First-principles data

BaZn2BiP [Pnma, #62] / r²SCAN / total magnetic moment per formula unit 0.00 μB
KNaH2 [I41/amd] / HSE06+D3 / total magnetic moment per formula unit 0.00 μB
MgMnF6 [R-3, #148] / r2SCAN+U / total magnetic moment per formula unit 3.00 μB
VFe3Ir12 [P4/mmm, #123] / r²SCAN / total magnetic moment per formula unit 0.00 μB
Bi2TeO6 [P212121] / r²SCAN / total magnetic moment per formula unit 0.00 μB
CoMn4O8 [C2/m] / r2SCAN+U / total magnetic moment per formula unit 15.00 μB
In2NpBr4F2 [C2/m, #12] / r2SCAN+rVV10 / total magnetic moment per formula unit 3.00 μB
BaTa16Ru9 [P4/nmm, #129] / r²SCAN (remark: the magnetic order is undecided) / total magnetic moment per formula unit 1.00 μB